DFT results

cubic Mg2IrPt (space group Fm-3m) by r²SCAN => energy above hull (E_hull) 33 meV atom⁻¹, atomisation energy per atom 4.68 eV/atom, density of states at the Fermi level 0.30 per eV per atom, band value of the electronic specific heat coefficient 2.84 mJ/(mol K²), ρ 12.11 g cm⁻³, ΔH_f (incl. SOC) -0.591 eV/atom
hexagonal Ag2V3S6Se (10-10) (space group P-62m), film thickness 4.7 Å by PBEsol+DMFT => electronic specific-heat coefficient γ 33.58 mJ/(mol K²)
Ti2SiSb3 (space group P-4m2) by PBEsol+DMFT => electronic specific-heat coefficient γ 5.892 mJ/(mol K²)
tetragonal La2CuCdAs2O2 (space group P-4m2) by r²SCAN => energy above hull (E_hull) 36 meV atom⁻¹, atomisation energy per atom 4.97 eV/atom, density of states at the Fermi level 0.22 per eV per atom, band value of the electronic specific heat coefficient 4.16 mJ/(mol K²), ρ 6.73 g cm⁻³